{"formula": "tetragonal BaNd2O7Sc2", "sg": "P42/mnm", "xc": "r2SCAN shifted to the HSE06 gap", "remark": "4f levels left out", "E_onset (direct absorption, α = 1/μm) [eV]": 5.83, "computed absorption onset energy minus bandgap [eV]": 0.67, "E_onset (direct absorption, α = 10/μm) [eV]": 6.18, "589 nm absorption coefficient due to k-conserving transitions [per μm]": 0.00, "η_max of an ideal 0.5 μm thick solar cell (direct transitions only) [%]": 0.0}